First-principles data

Rb3LaBr6 (space group R-3, no. 148) by r2SCAN meta-GGA => unit cell volume (hexagonal axes) 1325 Å³, number of atoms in the cell 30
CdLu2S4 (space group Fd-3m) by DFT (PBEsol) => unit cell volume (Z = 8) 1315 Å³, volume per atom 23.48 Å³
Ga2PAs (space group R-3m) by DFT-LDA => unit cell volume (hexagonal axes) 514.8 Å³, number of formula units Z 6, volume per atom 21.45 Å³
Cs2LuF5 (space group Amm2, no. 38) by PBE0 => unit cell volume 327.8 Å³, number of atoms in the cell 16
PbSi5C2 (space group Amm2, no. 38) by DFT (PBEsol) => unit cell volume (16 atoms) 261.8 Å³
Zr2NiAl8 (space group P4/mmm, no. 123) by MACE-MPA-0 (machine-learned potential) => unit cell volume (Z = 1) 180.2 Å³
Cd3BeSe4 (space group P-43m, no. 215) by r2SCAN+rVV10 => unit cell volume 200.7 Å³, number of atoms in the cell 8
cubic Laves phase LaIr2 by r2SCAN meta-GGA => unit cell volume (24 atoms) 457.8 Å³
AgIn (space group P-6m2, no. 187) by DFT (PBEsol) => unit cell volume (Z = 1) 39.59 Å³
KLaSn2O6 (space group Fm-3m, no. 225) by PBEsol+D3 => unit cell volume (Z = 4) 538.2 Å³, volume per atom 13.46 Å³
NbWRu6Si4 (space group I4/mmm, no. 139) by r2SCAN meta-GGA => unit cell volume 318.2 Å³, number of atoms in the cell 24
NbCu (space group R-3m) by DFT (PBEsol) => unit cell volume (hexagonal axes) 90.49 Å³, number of atoms in the cell 6
body-centered cubic elemental tantalum by r2SCAN meta-GGA => unit cell volume 36.32 Å³, number of atoms in the cell 2
Hf2GaC (space group P63/mmc) by DFT-LDA => unit cell volume (8 atoms) 124.3 Å³
Al5P2As2Sb (space group Imm2) by r2SCAN meta-GGA => unit cell volume 461.4 Å³, number of formula units Z 2
ScAgO2 (space group P63/mmc, no. 194) by DFT (PBEsol) => unit cell volume 108.6 Å³, number of atoms in the cell 8, volume per atom 13.58 Å³
Cs3RhClF5 (space group C2/m, no. 12) by r2SCAN+rVV10 => unit cell volume (Z = 4) 900.8 Å³
Ni4BP (space group P4/mmm, no. 123) by DFT-LDA => unit cell volume 61.07 Å³, number of atoms in the cell 6
BaNiP (space group P63/mmc) by r2SCAN meta-GGA => unit cell volume 132.1 Å³, number of atoms in the cell 6
W2Mo2S3Te5 (space group Pm) by PBE+D3(BJ) => unit cell volume 262.4 Å³, number of atoms in the cell 12
W2Ir3Zn (space group P4/mmm, no. 123) by MS2 => unit cell volume 85.32 Å³, number of atoms in the cell 6
Ba2B6O9(OH)4 (space group P21) by r2SCAN meta-GGA => unit cell volume 499.5 Å³, number of formula units Z 2
alpha-quartz silicon(IV) oxide (space group P3221, no. 154) by r2SCAN+D3(BJ)-ATM => unit cell volume (9 atoms) 111.5 Å³
Ba4Hf3O10 (space group I4/mmm, no. 139) by DFT (PBEsol) => unit cell volume 513.3 Å³, number of formula units Z 2, volume per atom 15.10 Å³
MgAl3B8 (space group P6/mmm, no. 191) by r2SCAN meta-GGA => unit cell volume (Z = 1) 103.8 Å³
Cs2TcI6 (space group Fm-3m, no. 225) by r2SCAN+rVV10 => unit cell volume (36 atoms) 1478 Å³
FeCoPdNi (space group Pmmm, no. 47) by RPBE => unit cell volume 50.95 Å³, number of formula units Z 1, volume per atom 12.74 Å³
BaTaN2 (space group P4/nmm, no. 129) by r2SCAN meta-GGA => unit cell volume (8 atoms) 137.8 Å³
BaAuGe3 (space group I4mm) by DFT (PBEsol) => unit cell volume 220.6 Å³, number of formula units Z 2
Y2FeCo3B4 (space group C222, no. 21) by DFT (PBEsol) => unit cell volume (20 atoms) 231.0 Å³, volume per atom 11.55 Å³
Ta6Nb4W2Au3 (space group Cmmm, no. 65) by r2SCAN meta-GGA => unit cell volume (30 atoms) 529.5 Å³
MoAs (space group P-6m2) by PET-MAD-S 1.6 (machine-learned potential) => unit cell volume 32.42 Å³, number of formula units Z 1